monoclinic K4Rb4Se3S (space group Pm, monoclinic) was studied in r2SCAN+D3(BJ)-ATM, where its unit cell volume (12 atoms) equals 412.5 Å³ and its volume per atom equals 34.37 Å³.
tetragonal LiGe3P3 (space group I4/m, tetragonal) was studied in r2SCAN+rVV10, where its volume of the unit cell (56 atoms) equals 1299 Å³ and its volume per atom equals 23.20 Å³.
tetragonal beryllium monosulfide (space group P42/mnm, tetragonal) was studied in r2SCAN meta-GGA, where its unit-cell volume (8 atoms) equals 121.0 Å³.
tetragonal Cu2Li4SbAs (space group I-42d, tetragonal) was studied in r2SCAN meta-GGA, where its unit-cell volume (32 atoms) equals 459.5 Å³ and its volume per atom equals 14.36 Å³.
Within PET-OMat-S (machine-learned potential), trigonal CGe14Si (space group P3m1, trigonal) is found to have a unit cell volume of 354.9 Å³, a number of formula units Z of 1 and a volume per atom of 22.18 Å³.
Within DFT (PBE), FeNi2 (space group Fd-3m) is found to have a cell volume V (24 atoms) of 281.7 Å³.
ZnIn2PbO6 (space group P-6m2) was studied in MACE-MPA-0 (machine-learned potential), where its unit cell volume equals 137.2 Å³ and its number of formula units Z equals 1.
Within PET-MAD-S 1.6 (machine-learned potential), tetragonal WRb2ClBr5 (space group I4mm, tetragonal) is found to have a unit-cell volume of 560.8 Å³ and a number of formula units Z of 2.
Fe2RuPd2Ni3 (space group Pmm2) was studied in DFT (PBE), where its cell volume equals 102.2 Å³, its number of formula units Z equals 1 and its volume per atom equals 12.78 Å³.
Within r2SCAN meta-GGA, Hf2MoC3 (space group P-3m1) is found to have a conventional cell volume of 70.02 Å³ and a number of formula units Z of 1.
Within HSE06 hybrid DFT, Sr2SnS3 (space group C2/c) is found to have a unit cell volume of 641.0 Å³ and a number of formula units Z of 4.
Within r2SCAN meta-GGA, cubic Ca3NF3 (space group Pm-3m, cubic) is found to have a conventional cell volume (Z = 1) of 109.3 Å³.
triclinic TiCr3O6 (space group P1, triclinic) was studied in r2SCAN+rVV10, where its unit cell volume (10 atoms) equals 97.90 Å³.
Within rev-vdW-DF2, orthorhombic Ga3B3N4As2 (space group Amm2, orthorhombic) is found to have a cell volume (24 atoms) of 337.4 Å³.
zincblende gallium mononitride was studied in MACE-MPA-0 (machine-learned potential), where its volume of the conventional unit cell (Z = 4) equals 93.44 Å³.
Within r2SCAN+rVV10, triclinic In2TeSe5 (space group P1, triclinic) is found to have a unit cell volume of 1360 Å³, a number of formula units Z of 6 and a volume per atom of 28.34 Å³.
Within PET-OMAD-S (machine-learned potential), filled skutterudite Ru4LaP12 is found to have a volume of the conventional unit cell (Z = 2) of 518.7 Å³.
tetragonal Al3MoY4 (space group I4/mmm, tetragonal) was studied in OFR2, where its unit cell volume equals 361.3 Å³, its number of atoms in the cell equals 16 and its volume per atom equals 22.58 Å³.
Within r2SCAN meta-GGA, tetragonal CdSr4S5 (space group I4/m, tetragonal) is found to have a unit cell volume (20 atoms) of 524.3 Å³ and a volume per atom of 26.22 Å³.
rhombohedral copper cobaltite (space group R3m, rhombohedral) was studied in r2SCAN meta-GGA, where its unit cell volume (hexagonal axes, 42 atoms) equals 396.1 Å³.
Nb2Au (space group P4/nmm) was studied in r2SCAN meta-GGA, where its volume of the conventional unit cell equals 106.9 Å³ and its number of formula units Z equals 2.
Within r2SCAN+rVV10, rhombohedral HgAg2SrBr6 (space group R3, rhombohedral) is found to have a unit cell volume (hexagonal axes) of 886.5 Å³ and a number of formula units Z of 3.
Within PET-OMat-S (machine-learned potential), monoclinic AuV (space group P21/m, monoclinic) is found to have a unit cell volume of 63.23 Å³ and a number of atoms in the cell of 4.
Within DFT (PBEsol), cubic VTa (space group Pm-3m, cubic) is found to have a unit-cell volume (Z = 1) of 30.73 Å³.
Within r2SCAN+rVV10, tetragonal NbNF (space group P4/mmm, tetragonal) is found to have a volume of the unit cell (Z = 1) of 36.15 Å³.
tetragonal ZnAu6Ag2 (space group P42/mnm, tetragonal) was studied in r2SCAN meta-GGA, where its unit-cell volume (Z = 2) equals 307.3 Å³.
orthorhombic HgIn4Te3 (space group Fmmm, orthorhombic) was studied in r2SCAN meta-GGA, where its unit-cell volume equals 966.3 Å³ and its number of formula units Z equals 4.
Within rigid-ion Morse (force field), SnO2 (space group C2) is found to have a unit cell volume of 766.2 Å³, a number of atoms in the cell of 24 and a volume per atom of 31.92 Å³.
Within DFT (PBEsol), tetragonal GaAlIr2Fe2Hf2 (space group P-4m2, tetragonal) is found to have a volume of the conventional unit cell (16 atoms) of 228.4 Å³ and a volume per atom of 14.27 Å³.
orthorhombic GaAl3P4 (space group Amm2, orthorhombic) was studied in MACE-MPA-0 (machine-learned potential), where its cell volume V equals 346.5 Å³ and its number of formula units Z equals 2.
Within DFT (PBEsol), Cs3Cu2I5 (space group Pnma) is found to have a unit cell volume of 1639 Å³ and a number of atoms in the cell of 40.
Within r2SCAN+rVV10, La3PSe6 (space group Cmc21) is found to have a unit cell volume of 1207 Å³ and a number of atoms in the cell of 40.